According to r2SCAN, Ga7Ta3 (C2/m) has a mean Bader effective charge Q_B of Ta of 0.68 e and a mean Bader effective charge Q_B of Ga of -0.29 e. According to r2SCAN, a (101)-oriented α-niobium(IV) oxide surface (remark: perhaps lowered by a distortion) has a surface formation energy of 1.29 J m⁻². According to r2SCAN+rVV10, NdSm3S6 (P21/m) has a conduction-band effective mass of 0.77 m0. According to r2SCAN, Au6InMg5 (Immm) has an optical reflectivity R at 450 nm of 86 %, an optical reflectivity R at 550 nm of 86 %, an optical reflectivity R at 633 nm of 85 % and an optical reflectivity R at 650 nm of 85 %.